DFT results

Ga-substituted Au3In (2 of 6 In sites) by r²SCAN -> relative volume of formation -5.30 %, formation enthalpy ΔHf -0.111 eV/atom, energy relative to competing phases 0.021 eV/atom
Ga2STe2 (space group Imm2) by r²SCAN -> directionally averaged linear coefficient of thermal expansion (CTE) at 300 K 10.16 ppm/K, Grüneisen parameter at 300 K 0.578, Cp at 300 K 118.00 J/(mol K), entropy at 298.15 K 190.50 J/(mol K)
Mg5Rh4Bi (space group P4/mmm) by r²SCAN -> energy above the convex hull 61 meV/atom, crystal binding energy relative to isolated atoms 3.65 eV per atom, DOS at EF 0.39 per eV per atom, γ_band 9.2 mJ/(mol K²), crystallographic density Dx 7.29 g/cc, formation energy with SOC -0.385 eV per atom
ScIrRhGa (space group I-4m2) by PBEsol+DMFT -> electronic specific-heat coefficient γ 1.256 mJ/(mol K²)